crystal & space group & functional & energy of formation [eV/atom] \\
\hline
Mg$_{6}$In$_{12}$Ga & R-3 & DFT-r2SCAN & -0.04 \\